compound  symmetry  theory  remark  cell volume V (Z = 2) [Å³]  volume per atom [Å³]
CdCoO2  P4/nmm  DFT (LDA)  not the ground state  87.18  10.90